Computed values

Compound	Symmetry	Case	Method	Remark	Result
lead vanadium oxide PbV₄O₉	No. 85	-	harmonic phonons (r2SCAN+U, with PBEsol+U's Born charges)	-	lowest optical phonon frequency at Γ from r2SCAN+U (negative if imaginary) 67 cm⁻¹; highest Γ-point phonon frequency without LO-TO splitting (r2SCAN+U) 1014 cm⁻¹; lowest phonon frequency at cell-doubling wave vectors (r2SCAN+U, negative if imaginary) 31 cm⁻¹; lowest phonon frequency ω_min in r2SCAN+U (negative if imaginary, otherwise set to 0) 0 cm⁻¹; maximum phonon frequency ω_max calculated with r²SCAN+U 1056 cm⁻¹; ⟨ωph⟩ (r2SCAN+U) 385 cm⁻¹
YPd4Ge12	Im-3	-	r2SCAN	-	V/N 18.9 A^3/atom
gold scandium oxide Au₃ScO₆	No. 2	fluorine atom occupying an oxygen lattice site (FO), Wyckoff position 2i (0.24, 0.69, 0.15), chemical potentials set by the decomposition products	r2SCAN with HSE06 band edges	further charges may be stable	defect formation energy at mid-gap 1.86 eV
intermetallic Co₃Ni₂Ir₃	No. 12	-	r2SCAN	-	compression modulus 221 GPa
cesium thulium cobalt sulfide CsTmCoS₃	No. 63	-	HSE06	4f levels left out	theoretical minimum direct band gap 2.54 eV
niobium iron iridium antimonide Nb₈Fe₇IrSb₈	No. 160	-	r2SCAN	-	compression modulus 144 GPa
TiSbS3	Pnma	-	r2SCAN+rVV10	-	spontaneous magnetization 0.11 T; P(EF) 99 %
CsRbCaClI3	Imm2	-	DD-r2SCANH	-	theoretical band-gap energy 6.55 eV